Calculated properties

Compound; Symmetry; System; Theory; Remark; Result
chalcopyrite-type LiPN2; -; -; r2SCAN; -; B_0 145 GPa
TiCoGe; P-62m; -; r2SCAN; -; "antiferromagnetic ordering temperature 209 K; mean-field transition temperature T_MF 372 K; Weiss temperature θ_W -57 K; bandwidth of spin-wave excitations 440 meV; fastest spin-wave speed 51 km s⁻¹"
CeTe2; P4/nmm; -; r2SCAN+rVV10; -; "avg. Bader charge (Ce) 1.67 e; avg. Bader charge (Te) -0.83 e"
MgAs2; I4_122; tin atom occupying an arsenic lattice site; DD-RSH-CAM; -; "transition level ε(+3/+1) measured from the VBM 0.31 eV; transition level ε(+3/+1) measured down from the CBM 1.28 eV; transition level ε(+1/0) measured from the VBM 0.57 eV; transition level ε(+1/0) measured down from the CBM 1.01 eV; transition level ε(0/-1) measured from the VBM 0.83 eV; transition level ε(0/-1) measured down from the CBM 0.75 eV"
CuSbS3; R-3; 300 K; r2SCAN+rVV10; -; "median free path ℓ of the phonons that carry heat 120 nm; median heat-carrier speed 3.1 km s⁻¹; median τ of heat-carrying phonons 37 ps"
CuCr4TiSe8; F-43m; -; r2SCAN + spin-orbit coupling; -; "orbital contribution to the Cu magnetic moment with spins oriented along the a axis 0.008 Bohr magnetons; orbital contribution to the Cr magnetic moment with spins oriented along the a axis -0.005 Bohr magnetons; orbital contribution to the Ti magnetic moment with spins oriented along the a axis -0.025 Bohr magnetons"
SnZn4S5; Imm2; keeping the SnZn4Se5 lattice; HSE06; -; lowest ω_opt(Γ) (< 0 if imaginary) -118.2 1/cm
Ag8Zn2Al; C2/m; -; r2SCAN; -; B_0 106 GPa
SrZr(PO4)2; P-1; -; r2SCAN; -; "average frequency weighted by the Sr partial VDOS 114 1/cm; average frequency weighted by the Zr partial VDOS 233 1/cm; average frequency weighted by the P partial VDOS 646 1/cm; average frequency weighted by the O partial VDOS 506 1/cm"
RbPt3AlO8; Cm; -; r2SCAN shifted to the HSE06 gap; -; "refractive index in the long-wavelength limit 2.38; ε_inf 5.69; optical constant n at 589 nm 2.51; birefringence Δn at long wavelengths 0.187; birefringence Δn at 589 nm 0.210; V_d 13"
CmCl3; P6_3/m; -; r2SCAN; -; "G 20.2 GPa; tensile modulus 51.9 GPa; Poisson's ratio 0.28; mass density 5.83 g/cm³; modulus of hydrostatic compression 37.4 GPa; universal elastic anisotropy index 1.1"
orthorhombic BaPbO3; -; -; HSE06 + spin-orbit coupling; -; "intrinsic carrier concentration n_i at room temperature 1.9e+15 cm^-3; intrinsic carrier concentration n_i at T = 600 K 6.1e+17 cm^-3; intrinsic carrier concentration n_i at T = 900 K 5.2e+18 cm^-3"
RhSbAs; P2_1/c; carbon atom occupying an arsenic lattice site; HSE06; further charges may be stable; "transition level ε(+1/-1) measured from the VBM 0.13 eV; transition level ε(+1/-1) measured down from the CBM 0.46 eV"
Ca4Sb2Te; I-42d; -; r2SCAN+rVV10; -; "effective mass of holes in the a–b plane 0.41 m₀; hole effective mass along [001] 0.60 m₀"
Ba2HfP2N6; R-3m; -; r2SCAN; -; highest LO frequency of the IR-active modes 1206 1/cm
KNdPdO3; C2/m; -; r2SCAN; -; "G 46.4 GPa; tensile modulus 117 GPa; Poisson's ratio 0.26; mass density 5.99 g/cm³; modulus of hydrostatic compression 70.6 GPa; universal elastic anisotropy index 1.9"
HfZrInC; P-3m1; -; r2SCAN; -; "volume-normalised absorption cross-section of a small spherical particle in water over 400–700 nm 15 μm²/μm³; volume-normalised absorption cross-section of a small spherical particle in water over 700–1350 nm 5.4 μm²/μm³"
spinel MgSc2Se4; -; 600 K; r2SCAN; -; "median free path ℓ of the phonons that carry heat 52 nm; median heat-carrier speed 2.3 km s⁻¹; median τ of heat-carrying phonons 16 ps"
Na2LiPdF6; P2_1/c; -; r2SCAN; -; "energy above the convex hull 18 meV atom⁻¹; cohesive energy 3.76 eV/atom; mass density 3.93 g/cm³"
Li3RhH6; Pnma; -; r2SCAN; -; "hole effective mass along [010] 0.54 m₀; m*_h,a 1.6 m₀; hole effective mass along [001] 5.7 m₀"
KPrTe2; R-3m; -; r2SCAN+rVV10; -; "avg. Bader charge (K) 0.79 e; avg. Bader charge (Pr) 1.79 e; avg. Bader charge (Te) -1.29 e"
Ni2AgCuIn2; P3m1; (11-20)-oriented surface, 4.3 Å thick film; LDA; -; density of states within about 0.2 eV of the Fermi energy 0.702 states/eV per atom
C10H14Cl6N4Sn; P-1; -; r2SCAN+rVV10; -; "electron effective mass along [1−10] 0.79 m₀; electron effective mass along a direction 16° from [10−1] 3.7 m₀; electron effective mass along a direction 9° from [111] 4.5 m₀"
Eu5(BO3)3Cl; C2221; -; r2SCAN; -; "pressure coefficient of the band gap dE_g/dP -2.6 meV/GPa; calculated bandgap volume deformation potential α_V 0.21 eV; calculated direct-gap volume deformation potential a_V 0.19 eV; log-log slope of magnetic moment versus volume 0.01; modulus of hydrostatic compression 82.2 GPa"